Compound  Symmetry  Theory  Computed offset of the absorption onset above the band gap [eV]  Direct optical absorption onset E_onset at 10 μm⁻¹ [eV]  α_direct at λ = 589 nm [per μm]  Maximum theoretical PV efficiency for a 0.5-micrometer-thick absorber (direct absorption only) [%]
TlWOCl4  C2/m  r2SCAN+U+rVV10 shifted to the HSE06 gap  1.59  2.56  0.60  10.3
Bi₂Se₃  P2₁/m  r2SCAN shifted to the HSE06 gap with spin–orbit coupling  0.13  1.33  39  22.2
LiAgRuCl₆  P3̄1c  r2SCAN shifted to the HSE06 gap  0.09  1.46  8.4  30.2
LiYPaSe₄  Imma  r2SCAN+rVV10 shifted to the HSE06 gap  0.16  4.08  0.79  16.6